First-principles data

Ca3AgIn (Cmcm) by r2SCAN meta-GGA -> R at λ = 450 nm 37 %, R at λ = 550 nm 61 %, R at λ = 633 nm 74 %, R at λ = 650 nm 75 %
hexagonal ruthenium aluminum boride (Ru9Al3B8) (P-62m) by r2SCAN meta-GGA -> R at λ = 450 nm 48 %, R at λ = 550 nm 47 %, R at λ = 633 nm 47 %, R at λ = 650 nm 47 %
orthorhombic BaCu3Ga2 intermetallic (Cmcm) by r2SCAN meta-GGA -> R at λ = 450 nm 50 %, R at λ = 550 nm 54 %, R at λ = 633 nm 57 %, R at λ = 650 nm 58 %
AgIn2Al (R3m) by r2SCAN meta-GGA -> R at λ = 450 nm 85 %, R at λ = 550 nm 84 %, R at λ = 633 nm 82 %, R at λ = 650 nm 82 %
V4NiRu5 (P4/mmm) by r2SCAN meta-GGA -> R at λ = 450 nm 66 %, R at λ = 550 nm 63 %, R at λ = 633 nm 62 %, R at λ = 650 nm 62 %
Zr3PtO (Cmcm) by r2SCAN meta-GGA -> R at λ = 450 nm 53 %, R at λ = 550 nm 57 %, R at λ = 633 nm 55 %, R at λ = 650 nm 56 %
tetragonal scandium iridium copper silicide (ScIrCuSi2) (I-4m2) by r2SCAN meta-GGA -> R at λ = 450 nm 43 %, R at λ = 550 nm 52 %, R at λ = 633 nm 54 %, R at λ = 650 nm 54 %
orthorhombic Sc5TiNi6 intermetallic (Immm) by r2SCAN meta-GGA -> R at λ = 450 nm 39 %, R at λ = 550 nm 35 %, R at λ = 633 nm 41 %, R at λ = 650 nm 42 %
monoclinic AuZn3Ga intermetallic (P21) by r2SCAN meta-GGA -> R at λ = 450 nm 77 %, R at λ = 550 nm 75 %, R at λ = 633 nm 74 %, R at λ = 650 nm 74 %
monoclinic SrIn2Sn3 intermetallic (C2/c) by r2SCAN meta-GGA -> R at λ = 450 nm 73 %, R at λ = 550 nm 74 %, R at λ = 633 nm 74 %, R at λ = 650 nm 74 %
tetragonal calcium platinum nitride (Ca4Pt2N) (I4/mmm) by r2SCAN meta-GGA -> R at λ = 450 nm 40 %, R at λ = 550 nm 36 %, R at λ = 633 nm 39 %, R at λ = 650 nm 39 %
tetragonal Ti3Ru2Pd intermetallic (P4/mmm) by r2SCAN meta-GGA -> R at λ = 450 nm 52 %, R at λ = 550 nm 52 %, R at λ = 633 nm 51 %, R at λ = 650 nm 50 %